Simulation summary

At the PBEsol+DMFT at 600 K with a fixed double counting level, MgCo2Sn (Fm-3m, no. 225) (double counting: fixed, bands: pbesol, kelvin: 600) shows a proportion of states on the magnetic ions at the poorer edge of the DMFT band gap, defined as 0 if the gap is absent or set by a broad band of 0.00 %.
According to r2SCAN+DMFT at 600 K, NbO (Pm-3m, no. 221) has a proportion of states on the magnetic ions at the poorer edge of the DMFT band gap, defined as 0 if the gap is absent or set by a broad band of 0.00 %.